formula; space group; functional; result
CsBe4As3; P4/mmm, No. 123; r2SCAN+rVV10; volume of the unit cell (8 atoms) 148.4 Å³
cubic Y2O3; Ia-3; DFT (r2SCAN); "conventional cell volume 1194 Å³; number of atoms in the cell 80"
La3CSb; P6_3/mmc, No. 194; PET-MAD-S 1.6 (machine-learned potential); "unit cell volume 276.6 Å³; number of formula units Z 2"
Y3InN4; R-3m, No. 166; DFT (PBEsol); "unit cell volume (hexagonal axes) 331.9 Å³; number of formula units Z 3"